First-principles data

With MACE-MPA-0+D3(BJ) (machine-learned potential), we obtain for lanthanum bismuth oxide (La3BiO3) (C2/m) a unit-cell volume (28 atoms) of 616.6 Å³ and a volume per atom of 22.02 Å³.
With r2SCAN+SOC, we obtain for Y2Pt2In3 intermetallic (C2/m) a unit-cell volume (14 atoms) of 309.3 Å³.
With hybrid DFT (HSE06), we obtain for Ba2Bi2O2TeS2 (C2/m) a unit-cell volume of 499.3 Å³ and a number of formula units Z of 2.
Calculations on BeCO3 (R3c) with r2SCAN+rVV10 yield a unit-cell volume (hexagonal axes, 30 atoms) of 291.3 Å³.
Calculations on TiZnSn6 intermetallic (P-3) with DFT (r2SCAN) yield a unit-cell volume of 2384 Å³ and a number of atoms in the cell of 80.
Calculations on BiSbSe2Cl2 (Pm) with HSE06+D3(BJ) yield a unit-cell volume of 167.2 Å³, a number of atoms in the cell of 6 and a volume per atom of 27.87 Å³.
Calculations on ZnPt2Si2 (C2/m) with DFT-PBEsol yield a unit-cell volume of 158.8 Å³, a number of formula units Z of 2 and a volume per atom of 15.88 Å³.
With DFT (LDA), we obtain for cesium magnesium titanium telluride (Cs2MgTiTe4) (I-42m) a unit-cell volume of 569.8 Å³, a number of atoms in the cell of 16 and a volume per atom of 35.61 Å³.
Calculations on Be3CS (P3m1) with PET-MAD-S 1.6+D3(BJ) (machine-learned potential) (remark: doubtful: it relaxed to a cell whose proportions differ from the given one's by over 8%) yield a unit-cell volume of 56.67 Å³, a number of atoms in the cell of 5 and a volume per atom of 11.33 Å³.
With r2SCAN+U, we obtain for strontium iron rhodium oxide (Sr2FeRhO6) (Fm-3m) a unit-cell volume of 482.4 Å³ and a number of formula units Z of 4.
Calculations on PtAu intermetallic (Cmmm) with DFT (r2SCAN) yield a unit-cell volume (Z = 2) of 65.96 Å³.
With r2SCAN+rVV10, we obtain for CaMg(O2)2 (P21/c) a unit-cell volume (12 atoms) of 131.2 Å³.
Calculations on titanium germanide (TiGe) (Fm-3m) with DFT-PBE yield a unit-cell volume (Z = 4) of 140.2 Å³ and a volume per atom of 17.52 Å³.
With r2SCAN+rVV10, we obtain for RbTiO(NO3)3 (P21/c) a unit-cell volume (Z = 4) of 855.6 Å³.
With r2SCAN+SOC, we obtain for vanadium ruthenium arsenide (VRuAs) (F-43m) a unit-cell volume of 190.1 Å³ and a number of formula units Z of 4.
Calculations on Ti4Ta4SiGe3 (Amm2) with MACE-MPA-0 (machine-learned potential) yield a unit-cell volume (24 atoms) of 410.8 Å³.